formula, space group, theory, unit cell volume (hexagonal axes) [Å³], number of formula units Z
KBiS2, R-3m, DFT (PBE), 334.6, 3